According to r2SCAN and PBEsol+U, AuCrSe$_2$ [R$\bar{3}$m, No. 166] has a highest polar LO phonon frequency of 311 cm-1.
According to r²SCAN, Ir2Se3 [R-3c] has a highest polar LO phonon frequency of 268 cm-1.
At the r2SCAN and HSE06 level, AlCuF$_6$K [Pnma, No. 62] shows a highest polar LO phonon frequency of 715 cm-1.
According to r2SCAN and r2SCAN+rVV10, Ba$_2$Se$_2$Te [I4/mmm, No. 139] has a highest polar LO phonon frequency of 190 cm-1.
According to r²SCAN, K2CdP2O7 [C2/c] has a highest polar LO phonon frequency of 1228 cm-1.
At the r2SCAN and r2SCAN+rVV10 level, Ca(SCN)$_2$·4H$_2$O [P3$_2$21, No. 154] shows a highest polar LO phonon frequency of 3633 cm-1.
At the r²SCAN level, Mg2GaVO6 [R3] shows a highest polar LO phonon frequency of 825 cm-1.
At the r²SCAN level, paracostibite (CoSSb) shows a highest polar LO phonon frequency of 356 cm-1.
At the r²SCAN level, B-type Lu$_2$O$_3$ shows a highest polar LO phonon frequency of 643 cm-1.
At the r²SCAN level, Ga$_3$LaO$_7$Sr [Cmm2, No. 35] shows a highest polar LO phonon frequency of 821 cm-1.
At the r²SCAN level, BaSb2B4O12 [C2/c] shows a highest polar LO phonon frequency of 1463 cm-1.
According to r²SCAN, Al$_2$BaBi$_2$O$_7$ [R32, No. 155] has a highest polar LO phonon frequency of 961 cm-1.
At the r²SCAN level, Ca3P6O6N8 [P-3] shows a highest polar LO phonon frequency of 1281 cm-1.
According to r2SCAN+U and HSE06, scheelite-type CrO$_4$Y has a highest polar LO phonon frequency of 918 cm-1.
According to r²SCAN, F$_6$InRh [R$\bar{3}$, No. 148] has a highest polar LO phonon frequency of 624 cm-1.
At the r²SCAN level, SrMg2(AsO4)2 [P-1] shows a highest polar LO phonon frequency of 925 cm-1.